Simulation summary

sphalerite-type cadmium telluride, Cu(i) defect by HSE06 -> transition level ε(+1/0) measured from the VBM 1.56 eV, transition level ε(+1/0) measured down from the CBM 0.01 eV
MgAl2S4 (Pnma), Be on Al's site, site 4c at 0.41 0.25 0.91 by r²SCAN with HSE06 band edges -> transition level ε(0/-1) measured from the VBM 0.90 eV, transition level ε(0/-1) measured down from the CBM 3.16 eV